Calculated properties

Pbcm PbO(100) with a Pm3̄m AuZn(100) overlayer | r²SCAN+rVV10 with HSE06 band edges (remark: this method failed a lab check: a barrier's change between two metals on one substrate) | Schottky barrier height for electrons: 1.25 eV | Schottky barrier height for holes: 1.65 eV
Sr₆ScAl(BO₃)₆ in No. 148 | a fit to the RPA's screening (on r²SCAN's bands) | range-separation parameter μ: 1.45 Å⁻¹
zinc-blende InP in No. 216, migration of the Ca(In)–V(In) pair, q = -4 | HSE (remark: The guest and the vacancy have formal charges of one sign, so they may repel, and be kept together only by the definition) | 3D migration energy barrier Em: 1.82 eV | energy at the top of the highest solute-atom jump: 0.29 eV
TaZnNi in P63/mmc | HSE (remark: without LO-TO splitting) | highest optical phonon frequency at Γ: 234 cm-1